formula  symmetry  functional  result
NbAs  I4_1md, no. 109  PBE  volume of the unit cell (Z = 4) 141.7 Å³
Pd4PtNi5  C2/m, no. 12  EAM (force field)  volume of the unit cell 259.1 Å³; number of formula units Z 2
Co2Zn  P-3m1  r²SCAN  volume of the unit cell 34.59 Å³; number of formula units Z 1
Ba2NiUO6  Fm-3m, no. 225  HSE06  volume of the unit cell 578.4 Å³; number of atoms in the cell 40
GaBN2  P-6m2, no. 187  rev-vdW-DF2  volume of the unit cell 50.98 Å³; number of formula units Z 1; volume per atom 12.75 Å³
AuCdSn  F-43m, no. 216  r²SCAN  volume of the unit cell (12 atoms) 281.3 Å³
BaTiFeAs2  I-4m2  r²SCAN  volume of the unit cell 223.3 Å³; number of formula units Z 2
Cu3Fe2VO6  P-3m1, no. 164  PBE+U  volume of the unit cell 142.4 Å³; number of atoms in the cell 12
AlZr6N4  Cmcm, no. 63  r²SCAN  volume of the unit cell (Z = 4) 633.6 Å³
In4PAs3  I-42m, no. 121  PBEsol  volume of the unit cell 440.2 Å³; number of formula units Z 2; volume per atom 27.51 Å³
GeSnO4  P-4m2  MACE-MPA-0 (machine-learned potential)  volume of the unit cell (6 atoms) 66.46 Å³; volume per atom 11.08 Å³
ordered SnS0.5Se0.5  R-3m, no. 166  PET-MAD-S 1.6 (machine-learned potential)  volume of the unit cell (hexagonal axes, 12 atoms) 312.5 Å³
ZrSn2  Fddd, no. 70  r²SCAN+rVV10  volume of the unit cell 540.5 Å³; number of formula units Z 8
BaSrZr2O6  Fm-3m  PBE  volume of the unit cell (40 atoms) 590.8 Å³; volume per atom 14.77 Å³
YTiFe2Co2  Imm2, no. 44  MACE-MPA-0 (machine-learned potential)  volume of the unit cell (Z = 2) 172.2 Å³
CsCdSb  P4/nmm, no. 129  r²SCAN+D4  volume of the unit cell (6 atoms) 219.0 Å³
Pt2In3  P-3m1, no. 164  r²SCAN  volume of the unit cell 100.6 Å³; number of formula units Z 1
beta-MnS  -  vdW-DF2  volume of the unit cell (Z = 4) 176.8 Å³
Sr2NiPt3Si4  P-4m2, no. 115  HSE06  volume of the unit cell (Z = 1) 177.9 Å³; volume per atom 17.79 Å³
Na4HgSe3  Cc, no. 9  r²SCAN+rVV10  volume of the unit cell (Z = 4) 893.1 Å³
Sb2Te3  R-3m  PBE+D3(BJ)  volume of the unit cell (hexagonal axes) 471.7 Å³; number of formula units Z 3; volume per atom 31.45 Å³
AgCoO2  R-3m, no. 166  PBEsol  volume of the unit cell (hexagonal axes, 12 atoms) 128.4 Å³; volume per atom 10.70 Å³
TiHf2NbSi4  Pmmm, no. 47  vdW-DF-cx  volume of the unit cell 129.8 Å³; number of atoms in the cell 8; volume per atom 16.22 Å³
LaCeMn2Al6  Fm-3m, no. 225  PBEsol  volume of the unit cell (Z = 4) 760.5 Å³